DFT results

Y2RuAl4Ge2 [I4/mmm]
functional: DFT-r2SCAN
superconducting gap: 0.058 meV
London penetration depth: 68 nm
coherence length: 1200 nm
Sommerfeld coefficient with phonon enhancement: 11 mJ/(K² mol of formula units)
states of both spins at Fermi level: 0.36 per eV per atom
plasma energy: 3.4 eV

alpha-aluminum(III) oxide [R-3c], (La_Al–Zr_Al) defect complex
functional: DFT-HSE06
binding energy (positive if they attract) (La_Al(+2) + Zr_Al(+1) → La_Al–Zr_Al(+3)): -0.23 eV
binding energy (positive if they attract) (La_Al(+1) + Zr_Al(+1) → La_Al–Zr_Al(+2)): 0.06 eV
binding energy (positive if they attract) (La_Al(0) + Zr_Al(+1) → La_Al–Zr_Al(+1)): 0.37 eV
binding energy (positive if they attract) (La_Al(0) + Zr_Al(0) → La_Al–Zr_Al(0)): 0.39 eV
binding energy (positive if they attract) (La_Al(0) + Zr_Al(-1) → La_Al–Zr_Al(-1)): 0.76 eV

Sr2CuRhO5 [Cmc21]
functional: DFT-r2SCAN
net magnetic moment: 0.00 μB per atom

LiGeN [P63mc]
functional: r2SCAN+rVV10
energy above hull: 99 meV/atom
cohesive energy: 3.90 eV/atom
density: 4.35 g/cm³

K2MgH4 (001) [I4/mmm]/CdS (10-10) [P63mc]
functional: r2SCAN+rVV10
work of separation: 0.596 J/m²
shortest distance across: 1.91 Å
interface dipole: -3.15 eV

LaMg6Ge2 [C2/m]
functional: DFT-r2SCAN
shear modulus: 29 GPa
Young's modulus: 72 GPa

Co (0001)/Sr-terminated orthorhombic perovskite-structured SrSnO3 (010)
functional: r2SCAN+rVV10 with HSE06 band edges
electron barrier: 0.17 eV

Pmn21 Cu2HgSiS4(110) on Pmc21 AlGaN2(010) [wurtzite (10-10)]
functional: r2SCAN+rVV10
work of separation: 0.787 J/m²
shortest distance across: 1.98 Å
interface dipole: 0.568 eV

Ni2Sn3 [P63/mmc]
functional: DFT-r2SCAN
plasma frequency: 5.87 eV
rms Fermi velocity: 8.90 ×10⁵ m/s
resistivity times mean free path: 13.0 ×10⁻¹⁶ Ω m²
lowest plasma frequency: 4.37 eV
highest plasma frequency: 6.49 eV
resistivity times mean free path along best axis: 10.6 ×10⁻¹⁶ Ω m²

L12 Mn3Sb [Pm-3m]
functional: DFT-r2SCAN
interband ε2 (0.5 eV): 52
interband ε2 (0.75 eV): 34
interband ε2 (1 eV): 27
interband ε2 (1.25 eV): 23
interband ε2 (1.5 eV): 19
interband ε2 (2 eV): 16

Fe2GeO4 (iron(II) orthogermanate) [I41/a], temperature: 600 K
functional: r2SCAN+U
lattice thermal conductivity (a): 6.7 W/(m K)
lattice thermal conductivity (b): 6.7 W/(m K)
lattice thermal conductivity (c): 6.3 W/(m K)

Bi-for-Ge/Si substitution at the PtSi(110)/Si0.5Ge0.5(111) heterointerface, impurity sheet density 1.25×10¹⁴ cm⁻²
functional: DFT-r2SCAN
remark: the Fermi level reaches a band edge; a lone dopant may differ; an idealized interface; this method failed its lab check
electron barrier: 0.61 eV
hole barrier: -0.02 eV

AlNi2Cu3 [P6/mmm]
functional: HSE12s
volume: 12.8 Å³ per atom

GaAlP2 [R3m], +1.5% isotropic strain within the (0001) plane
functional: N12
lowest optical phonon at the zone centre (negative if imaginary): 103.4 cm⁻¹

1T-platinum disulphide [P-3m1], point defect N_S
functional: r2SCAN+rVV10 with HSE06 band edges
transition level above valence band (0/-1): 0.81 eV
transition level below conduction band (0/-1): 0.41 eV

Cd2SnSiP4 [I-4], hole carriers
functional: HSE06 + SOC
highest power factor over relaxation time (300 K): 18 ×10¹⁰ W/(m K² s)
highest power factor over relaxation time (600 K): 51 ×10¹⁰ W/(m K² s)
highest power factor over relaxation time (900 K): 76 ×10¹⁰ W/(m K² s)